We ran MACE-MPA-0 (machine-learned potential) on MgCd3SeTe3 (Pm) and found that its unit cell volume is 275.7 Å³ and its number of formula units Z is 1. We ran DFT (PBEsol) on TiVPd2Si4 (P4/mmm, #123) and found that its unit cell volume is 107.5 Å³ and its number of formula units Z is 1. When alpha-B is calculated with PET-MAD-S 1.6 (machine-learned potential), the unit cell volume (hexagonal axes, 36 atoms) is 256.9 Å³. We ran PET-OMAD-S (machine-learned potential) on In4GaN2As3 (Cm, #8) and found that its unit cell volume (20 atoms) is 419.0 Å³. When LiGdSi2N4 (I-4, #82) is calculated with HSE06 hybrid DFT, the unit cell volume (Z = 2) is 177.9 Å³. We ran HSEsol on WRu5Al4 (P4/mmm) and found that its unit cell volume (Z = 1) is 132.6 Å³. When VO (P4/nmm, #129) is calculated with MACE-MPA-0 (machine-learned potential) (remark: doubtful: it relaxed to a cell whose proportions differ from the given one's by over 8%), the unit cell volume is 44.15 Å³ and the number of formula units Z is 2. We ran r2SCAN meta-GGA on NaPtPb2 (Cmcm, #63) and found that its unit cell volume is 398.7 Å³ and its number of atoms in the cell is 16. When Mn4NiBi4 (P-1, #2) is calculated with r2SCAN meta-GGA, the unit cell volume is 201.9 Å³, the number of formula units Z is 1 and the volume per atom is 22.43 Å³. When EuAuSb (P63/mmc, #194) is calculated with DFT (PBEsol), the unit cell volume is 152.1 Å³ and the number of atoms in the cell is 6. We ran vdW-DF-cx on MgPbO2 (P4mm, #99) (remark: doubtful: it relaxed to a cell whose proportions differ from the given one's by over 8%) and found that its unit cell volume (Z = 1) is 65.62 Å³. When SrSnZr2O6 (Pmm2, #25) is calculated with DFT (PBEsol), the unit cell volume (Z = 1) is 142.4 Å³ and the volume per atom is 14.24 Å³. We ran r²SCAN+U on LiMg2MnO4 (P4/mmm, #123) and found that its unit cell volume is 71.36 Å³ and its number of atoms in the cell is 8. We ran SevenNet-0 (machine-learned potential) on SrZrO3 (Cm) and found that its unit cell volume (Z = 6) is 464.4 Å³. When Al2InP3 (P6322, #182) is calculated with r²SCAN+rVV10, the unit cell volume (12 atoms) is 212.5 Å³ and the volume per atom is 17.71 Å³. We ran DFT (PBEsol) on Gd2Mn2O7 (C2/m) and found that its unit cell volume is 317.1 Å³ and its number of formula units Z is 2. We ran GFN1-xTB (tight binding) on Al2PAs (P3m1, #156) and found that its unit cell volume is 171.9 Å³, its number of formula units Z is 2 and its volume per atom is 21.48 Å³. We ran r2SCAN meta-GGA on SrRhAl4 (Pmma) and found that its unit cell volume is 236.9 Å³ and its number of formula units Z is 2. We ran DFT-LDA on In3NPAs (P3m1) and found that its unit cell volume (Z = 1) is 135.1 Å³. We ran MACE-MPA-0 (machine-learned potential) on Li4CoZnIn2 (R3m, #160) and found that its unit cell volume (hexagonal axes, Z = 3) is 385.4 Å³ and its volume per atom is 16.06 Å³. When PbSi4C5 (P3m1, #156) is calculated with GFN1-xTB (tight binding), the unit cell volume is 123.3 Å³, the number of atoms in the cell is 10 and the volume per atom is 12.33 Å³. We ran r²SCAN+U on MgMnF6 (R-3, #148) and found that its unit cell volume (hexagonal axes, Z = 3) is 281.0 Å³ and its volume per atom is 11.71 Å³. We ran r2SCAN meta-GGA on TmMn6Sn6 (P6/mmm) and found that its unit cell volume (Z = 1) is 248.6 Å³. When Al2InGaTe2Se2 (Pm, #6) is calculated with rev-vdW-DF2, the unit cell volume (16 atoms) is 464.2 Å³. When InGaN2 (Cm, #8) is calculated with GFN1-xTB (tight binding), the unit cell volume is 477.8 Å³ and the number of formula units Z is 8. When MgZnBe2Te4 (Pc, #7) is calculated with r²SCAN+rVV10, the unit cell volume is 420.5 Å³ and the number of formula units Z is 2. We ran optB88-vdW on NaCaIrH6 (I-4m2, #119) and found that its unit cell volume is 185.3 Å³ and its number of formula units Z is 2. We ran r²SCAN+rVV10 on Pb8Tb18ZnI18 (P-3m1, #164) and found that its unit cell volume (45 atoms) is 1581 Å³. When NiAl5 (C2/m) is calculated with DFT-LDA, the unit cell volume (Z = 2) is 168.3 Å³. When cubic TiO2 (Fm-3m, #225) is calculated with GFN1-xTB (tight binding), the unit cell volume (Z = 4) is 108.6 Å³. We ran r2SCAN meta-GGA on HfBeSi (P63/mmc, #194) and found that its unit cell volume (6 atoms) is 84.00 Å³ and its volume per atom is 14.00 Å³. When Ag2OF (P-3m1) is calculated with r2SCAN meta-GGA, the unit cell volume (Z = 6) is 326.9 Å³.